{"formula": "tetragonal Sr2AlO3F", "sg": "P4/nmm, no. 129", "case": "at a temperature of 300 K", "xc": "r²SCAN", "median vg of heat-carrying phonons along the κ_max direction [km s⁻¹]": 2.8, "median relaxation time τ of the heat carriers in the direction of maximum thermal conductivity [ps]": 5.4}
{"formula": "monoclinic ZrTeS2", "sg": "P21/m, no. 11", "case": "at a temperature of 600 K", "xc": "r²SCAN+rVV10", "median vg of heat-carrying phonons along the κ_max direction [km s⁻¹]": 2.1, "median relaxation time τ of the heat carriers in the direction of maximum thermal conductivity [ps]": 9.3}
{"formula": "monoclinic BiGaCr2S6", "sg": "P21/m, no. 11", "case": "at a temperature of 600 K", "xc": "r²SCAN", "median vg of heat-carrying phonons along the κ_max direction [km s⁻¹]": 1.8, "median relaxation time τ of the heat carriers in the direction of maximum thermal conductivity [ps]": 6.0}
{"formula": "hexagonal WMo3Se8", "sg": "P-6m2, no. 187", "case": "at a temperature of 600 K", "xc": "r²SCAN+rVV10", "median speed of the phonons responsible for heat conduction along the hardest heat-flow direction [km s⁻¹]": 1.4, "median τph (heat carriers, lowest-κ direction) [ps]": 69}
{"formula": "SrAl2Se2S2", "sg": "Cccm", "case": "at 600 K", "xc": "r²SCAN+rVV10", "median speed of the phonons responsible for heat conduction along the hardest heat-flow direction [km s⁻¹]": 1.8, "median τph (heat carriers, lowest-κ direction) [ps]": 6.2}
{"formula": "monoclinic Mn2CrSe6", "sg": "C2/m, no. 12", "case": "at a temperature of 300 K", "xc": "r²SCAN+rVV10", "median speed of the phonons responsible for heat conduction along the hardest heat-flow direction [km s⁻¹]": 1.3, "median τph (heat carriers, lowest-κ direction) [ps]": 36}
{"formula": "monoclinic ZnMnIn4S8", "sg": "Cm, no. 8", "case": "at a temperature of 600 K", "xc": "r²SCAN+rVV10", "median speed of the phonons responsible for heat conduction along the hardest heat-flow direction [km s⁻¹]": 1.6, "median τph (heat carriers, lowest-κ direction) [ps]": 37}
{"formula": "tetragonal Tl2CdSnTe4", "sg": "I-42m, no. 121", "case": "at a temperature of 300 K", "xc": "r²SCAN+rVV10", "median vg of heat-carrying phonons along the κ_max direction [km s⁻¹]": 0.98, "median relaxation time τ of the heat carriers in the direction of maximum thermal conductivity [ps]": 2.7}
{"formula": "hexagonal CrW3S8", "sg": "P-6m2, no. 187", "case": "at a temperature of 600 K", "xc": "r²SCAN+rVV10", "median speed of the phonons responsible for heat conduction along the hardest heat-flow direction [km s⁻¹]": 1.3, "median τph (heat carriers, lowest-κ direction) [ps]": 47}
{"formula": "rhombohedral Ge2TeSe", "sg": "R3m, no. 160", "case": "at a temperature of 300 K", "xc": "r²SCAN+rVV10", "median speed of the phonons responsible for heat conduction along the hardest heat-flow direction [km s⁻¹]": 0.87, "median τph (heat carriers, lowest-κ direction) [ps]": 14}
{"formula": "SiSe", "sg": "Cmc21", "case": "at 600 K", "xc": "r²SCAN+rVV10", "median speed of the phonons responsible for heat conduction along the hardest heat-flow direction [km s⁻¹]": 1.4, "median τph (heat carriers, lowest-κ direction) [ps]": 26}
{"formula": "monoclinic CoZrBr6", "sg": "C2/c, no. 15", "case": "at a temperature of 300 K", "xc": "r²SCAN+U+rVV10", "median speed of the phonons responsible for heat conduction along the hardest heat-flow direction [km s⁻¹]": 1.2, "median τph (heat carriers, lowest-κ direction) [ps]": 16}
{"formula": "Sr4BiSbO", "sg": "I4mm", "case": "at 300 K", "xc": "r²SCAN+rVV10", "median vg of heat-carrying phonons along the κ_max direction [km s⁻¹]": 1.6, "median relaxation time τ of the heat carriers in the direction of maximum thermal conductivity [ps]": 11}